LiZn2 in Cmcm was studied in r²SCAN, where its magnetic moment equals 0.00 μB/formula unit. Nb5InCa10O24 in P-1, triclinic was studied in HSE06, where its magnetic moment equals 0.00 μB/formula unit. Within r²SCAN+U, Fe7Mn3Mg2O16 in Cm, monoclinic is found to have a magnetic moment of 13.00 μB/formula unit. SnNi2Mg2 in P4/mbm, tetragonal was studied in r²SCAN, where its magnetic moment equals 0.00 μB/formula unit. MnTiTe4 in C2/m, monoclinic was studied in LDA, where its magnetic moment equals 3.07 μB/formula unit. MgBeO2 in P63mc was studied in r²SCAN, where its magnetic moment equals 0.00 μB/formula unit. Na2CuSbS4 in I-42m was studied in r²SCAN+rVV10, where its magnetic moment equals 0.00 μB/formula unit. Within PBEsol, RuPd8 in I4/mmm (remark: doubtful: two programs disagree under PBEsol) is found to have a magnetic moment of 3.4 μB/formula unit. MnCoS2 in P-4m2, tetragonal was studied in r²SCAN+rVV10 (remark: the magnetic order is undecided), where its magnetic moment equals 2.0 μB/formula unit. Within r²SCAN, CaNF in C2/m, monoclinic is found to have a magnetic moment of 0.00 μB/formula unit. Within PBE, AlGaMn2 in Pmmm, orthorhombic (remark: other calculations of this phase find no net moment) is found to have a magnetic moment of 4.84 μB/formula unit. Ti3Nb3SbTe13 in R3m was studied in r²SCAN+rVV10, where its magnetic moment equals 0.00 μB/formula unit.